Calculated properties

According to DFT-r2SCAN, amorphous hafnium niobium yttrium oxide (Hf0.51Nb0.31Y0.18O2.065) (remark: a learned potential made the glass) has a static dielectric constant of 19.711.
According to DFT-r2SCAN, Nb6GaAl (Pm-3, No. 200) has an ε′(633 nm) of -1.2 and an imaginary relative permittivity (2nk) at 633 nm of 29.
According to DFT-r2SCAN, Ni8Ge2As (C2/m, No. 12) has an As 4s electron count per atom (filled states) of 1.6, an occupied As 4s band centre relative to E_F of -12.96 eV, an As 4p electron count per atom (filled states) of 3.8 and an occupied As 4p band centre relative to E_F of -5.59 eV.
At the WC level, α-MoB2 (P6/mmm) shows a N(E) within ~0.4 eV of E_F of 0.491 states/eV per atom.
According to DFT-r2SCAN, Y2Mg2Fe (I4/mmm, No. 139) has a σ_abs/V for a small spherical nanoparticle in water at λ = 400–700 nm of 20 μm²/μm³ and a σ_abs/V for a small spherical nanoparticle in water at λ = 700–1350 nm of 5.1 μm²/μm³.
According to DFT-r2SCAN, K2Ag2PuS4 (C2/m) has a zz component of the K electric-field-gradient tensor in its principal axis system of -0.86 ×10²¹ V/m², a η_Q(K) of 0.01, a K quadrupolar coupling magnitude of 1.25 MHz, a highest K NQR frequency of 0.624 MHz, a zz component of the Ag electric-field-gradient tensor in its principal axis system of 1.36 ×10²¹ V/m² and a η_Q(Ag) of 0.06.
According to r2SCAN + spin-orbit coupling, Sr3InN3 (P63/m, No. 176) has a spin-splitting energy ΔE (VB) of 0.00 meV, a valence-band spin-splitting coefficient α of 0.00 eV Å, a spin splitting of the conduction band of 0.00 meV and a spin-splitting coefficient α for conduction electrons of 0.00 eV Å.
At the DFT-PBEsol level, Ti2Co2Cu (Immm, No. 71) shows a Debye temperature derived from elastic moduli of 354.6 K.